Computed values

Q: What does PET-OMAD-S (machine-learned potential) give for Sn3SSeTe in Imm2?
A: The unit cell volume is 323.7 Å³ and the number of formula units Z is 2.

Q: What does DFT-r2SCAN give for LaCrAsO in P4/nmm?
A: The cell volume is 151.2 Å³ and the number of atoms in the cell is 8.

Task: estimate the PBE+D3(BJ) result for TaReS₂Se₂ in P3m1.
Answer: conventional cell volume 228.4 Å³ and number of atoms in the cell 12

Q: What does revPBE give for RuSi₂ in Fm3̄m?
A: The cell volume V is 185.9 Å³ and the number of atoms in the cell is 12.

Q: What does DFT-r2SCAN give for RbNaMg2As2 in P4mm?
A: The cell volume is 162.0 Å³ and the number of formula units Z is 1.

Q: What does DFT-PBEsol give for SnSi₄C₅ in P3m1?
A: The volume of the unit cell is 114.0 Å³, the number of formula units Z is 1 and the volume per atom is 11.40 Å³.

Task: estimate the DFT-r2SCAN result for HfZr₂VN₄ in P3m1.
Answer: cell volume 88.74 Å³, number of atoms in the cell 8 and volume per atom 11.09 Å³

Q: What does DFT-r2SCAN give for Sm₅Tl₄ in I4/mmm?
A: The volume of the conventional unit cell (18 atoms) is 524.3 Å³.